First-principles data

Ba2Ce2O5 in C2/m by r2SCAN+U => electron effective mass at 17° from the normal to the bc plane 0.68 m0, electron m* (∥ b) 0.81 m0, conduction-band effective mass at 17° from the c axis 1.0 m0
CuLiRbF6 in Imma, no. 74 by r²SCAN => a-axis electron effective mass 0.71 m0, electron m* (∥ b) 2.0 m0, effective electron mass in the c direction 3.8 m0
SnSeS in Pmn21 by r2SCAN+rVV10 => electron m* (∥ b) 0.31 m0, a-axis electron effective mass 0.41 m0, effective electron mass in the c direction 0.51 m0
C8H22Br2Si3 in C2/c, no. 15 by r2SCAN+rVV10 => effective electron mass m*_e (∥ [101]) 0.69 m0, electron m* (∥ b) 1.8 m0, conduction-band effective mass at 20° from the c axis 42 m0
EuCaK2Sb2 in P-4m2, no. 115 by r2SCAN+rVV10 => electron effective mass in the ab plane 0.83 m0, effective electron mass in the c direction 0.62 m0
AgCO3 in C2/c, no. 15 by r²SCAN => electron m* (∥ b) 4.7 m0, electron effective mass at 8° from the normal to the ab plane 11 m0, electron m* at 8° relative to the a axis 19 m0
NH4KI2 in I41/amd, no. 141 by r²SCAN => electron effective mass in the ab plane 0.36 m0, effective electron mass in the c direction 0.35 m0
MnP3O9 in P-1 by r2SCAN+U => effective electron mass m*_e (∥ [1−10]) 1.7 m0